HSE06+D3 predicts that CsGe2Br5 [Cm] has a volume of 32.7 Å³/atom.
PBE+D3 predicts that a neutral native tin interstitial (Snᵢ) in ordered SnS₁.₇₅Se₀.₂₅ [Pm, No. 6] (24-atom supercell, referenced to the pure elements) (remark: doubtful: it includes the strain energy of another functional's geometry) has a formation energy of 0.48 eV.
GW (G0W0@PBE) predicts that SrC2 [I4/mmm] (on the lattice of CaC2) has a calculated band gap of 2.72 eV.
DFT-r2SCAN gives nickel vanadium oxide (Ni₂VO₄) [Fd3̄m, No. 227] a formation energy of -1.80 eV/atom.